Ti2GeSi3 in Pmmn; DFT-PBEsol; net magnetic moment: 0.00 μB per formula unit
KNaAu2S4 in C2/m; hybrid DFT (HSE06); magnetic moment: 0.00 μB per formula unit
Sc4FeMn3Cu4Lu4O20 in Pm; r2SCAN+U; magnetic moment: 0.00 μB/formula unit
Ag4I3Br in Pm-3m; r2SCAN+rVV10; magnetic moment: 0.00 μB per formula unit
Ta2FeKO6 in Fm-3m; DFT-PBEsol (remark: not the ground state); total spin moment: 3.38 μB per formula unit
Al2AuKTe3Se in I41/acd; DFT (r2SCAN); total magnetic moment: 0.00 μB per formula unit
TbNaO2 in Imma; DFT (r2SCAN) (remark: another spin order may be lower); magnetic moment: 6.0 μB per formula unit
SrSn2Bi in R-3m; r2SCAN+rVV10; magnetic moment: 0.00 μB/formula unit